Calculated properties

Si: the Si(001) surface with 1 B, 2 P and 1 H added, structure 729df7 by PBEsol -> ΔE vs. initial structure -1.71 eV
SiC: 4H-SiC with 2 Al and 1 C added, and 3 Si removed, in charge state −2, structure 6a46aa by r²SCAN -> ΔE vs. initial structure -0.04 eV
InP: InP with 2 C and 2 O added, and 1 In and 1 P removed, in charge state −2, structure e66998 by PBEsol -> ΔE vs. initial structure 0.60 eV
SiO2: α-quartz with 2 O and 2 H added, structure 67da8b by PBEsol -> ΔE vs. initial structure -0.02 eV